First-principles data

r2SCAN gives Mg₆Rh₅Zn intermetallic in Immm a Rh 4d partial density of states at the Fermi level per eV per Rh atom of 0.43 and a Zn 3d partial density of states at the Fermi level per eV per Zn atom of 0.005.
r2SCAN predicts that Sc₆Ge₂AsS₃ in C2/m has a Sc 3d partial density of states at the Fermi level per eV per Sc atom of 0.31, a Ge 4s partial density of states at the Fermi level per eV per Ge atom of 0.001, a Ge 4p partial density of states at the Fermi level per eV per Ge atom of 0.13, an As 4s partial density of states at the Fermi level per eV per As atom of 0.001, an As 4p partial density of states at the Fermi level per eV per As atom of 0.056 and a S 3p partial density of states at the Fermi level per eV per S atom of 0.041.
r2SCAN predicts that ordered LaIn₁.₅Al₀.₅ in Fmmm has a La 5d partial density of states at the Fermi level per eV per La atom of 0.78, a La 4f partial density of states at the Fermi level per eV per La atom of 0.083, an In 5s partial density of states at the Fermi level per eV per In atom of 0.031, an In 5p partial density of states at the Fermi level per eV per In atom of 0.24 and an Al 3p partial density of states at the Fermi level per eV per Al atom of 0.26.
r2SCAN gives Fe3Al4 in I4/mmm a Fe 3d partial density of states at the Fermi level per eV per Fe atom of 0.52 and an Al 3p partial density of states at the Fermi level per eV per Al atom of 0.17.
r2SCAN predicts that La₈Si₅Sb in I-4 has a La 5d partial density of states at the Fermi level per eV per La atom of 1.03, a La 4f partial density of states at the Fermi level per eV per La atom of 0.071, a Si 3p partial density of states at the Fermi level per eV per Si atom of 0.11, a Sb 5s partial density of states at the Fermi level per eV per Sb atom of 0.007 and a Sb 5p partial density of states at the Fermi level per eV per Sb atom of 0.072.
r2SCAN gives La₃Cu₂In intermetallic in P4/mmm a La 5d partial density of states at the Fermi level per eV per La atom of 1.06, a La 4f partial density of states at the Fermi level per eV per La atom of 0.11, a Cu 3d partial density of states at the Fermi level per eV per Cu atom of 0.12, an In 5s partial density of states at the Fermi level per eV per In atom of 0.048 and an In 5p partial density of states at the Fermi level per eV per In atom of 0.36.
r2SCAN gives CaUPd6 in P4/mmm a Ca 3d partial density of states at the Fermi level per eV per Ca atom of 0.15, a U 6d partial density of states at the Fermi level per eV per U atom of 0.30, a U 5f partial density of states at the Fermi level per eV per U atom of 0.95 and a Pd 4d partial density of states at the Fermi level per eV per Pd atom of 0.074.
r2SCAN predicts that Zr₂TiRh₅ intermetallic in Pbam has a Zr 4d partial density of states at the Fermi level per eV per Zr atom of 0.31, a Ti 3d partial density of states at the Fermi level per eV per Ti atom of 0.40 and a Rh 4d partial density of states at the Fermi level per eV per Rh atom of 0.38.